Computed values

Crystal & Space group & Functional & Remark & Result \\
\hline
Cu2LaO2Se2Y & P4mm, No. 99 & r2SCAN & signs depend on the cell's orientation & electronic contribution to the electro-optic coefficient r33 0.06 pm/V; electronic contribution to the electro-optic coefficient r13 0.31 pm/V; electronic contribution to the electro-optic coefficient r51 0.37 pm/V \\
BO9Tb3W & P63, No. 173 & r2SCAN & signs depend on the cell's orientation & electronic contribution to the electro-optic coefficient r33 0.24 pm/V; electronic contribution to the electro-optic coefficient r13 -0.05 pm/V; electronic contribution to the electro-optic coefficient r41 0.00 pm/V; electronic contribution to the electro-optic coefficient r51 -0.05 pm/V \\
Na2Ga2GeS6 & Fdd2 & r2SCAN & signs depend on the cell's orientation & electronic contribution to the electro-optic coefficient r51 -1.11 pm/V; electronic contribution to the electro-optic coefficient r13 -1.01 pm/V; electronic contribution to the electro-optic coefficient r23 0.65 pm/V; electronic contribution to the electro-optic coefficient r42 0.73 pm/V; electronic contribution to the electro-optic coefficient r33 -0.46 pm/V \\
Bi2GeO5 & Cmc21, No. 36 & r2SCAN & signs depend on the cell's orientation & electronic contribution to the electro-optic coefficient r23 0.61 pm/V; electronic contribution to the electro-optic coefficient r42 0.60 pm/V; electronic contribution to the electro-optic coefficient r33 0.09 pm/V; electronic contribution to the electro-optic coefficient r13 0.35 pm/V; electronic contribution to the electro-optic coefficient r51 0.33 pm/V \\
KGeON & Pca21 & r2SCAN & signs depend on the cell's orientation & electronic contribution to the electro-optic coefficient r33 -0.93 pm/V; electronic contribution to the electro-optic coefficient r13 0.37 pm/V; electronic contribution to the electro-optic coefficient r51 0.35 pm/V; electronic contribution to the electro-optic coefficient r23 0.26 pm/V; electronic contribution to the electro-optic coefficient r42 0.22 pm/V \\
Ca2MgP2 & Cmc21 & r2SCAN & signs depend on the cell's orientation & electronic contribution to the electro-optic coefficient r23 0.64 pm/V; electronic contribution to the electro-optic coefficient r42 0.64 pm/V; electronic contribution to the electro-optic coefficient r13 -0.20 pm/V; electronic contribution to the electro-optic coefficient r33 0.14 pm/V; electronic contribution to the electro-optic coefficient r51 -0.21 pm/V \\
Pb5Zr3Ti2O15 & Cm & r2SCAN & signs depend on the cell's orientation & electronic contribution to the electro-optic coefficient r33 1.42 pm/V; electronic contribution to the electro-optic coefficient r62 -0.54 pm/V; electronic contribution to the electro-optic coefficient r51 0.52 pm/V; electronic contribution to the electro-optic coefficient r42 0.01 pm/V; electronic contribution to the electro-optic coefficient r21 -0.53 pm/V; electronic contribution to the electro-optic coefficient r13 0.49 pm/V \\
BaS3 & P-421m, No. 113 & r2SCAN and r2SCAN+rVV10 & signs depend on the cell's orientation & electronic contribution to the electro-optic coefficient r41 0.33 pm/V; electronic contribution to the electro-optic coefficient r63 0.29 pm/V \\